Calculated properties

DFT (r2SCAN) gives FeMn3V4 (Im-3m, cubic) a magnetic moment of 1.37 μB per formula unit.

r2SCAN+rVV10 gives SnInSiN3 (Pnma, orthorhombic) a net moment of 0.00 μB/formula unit.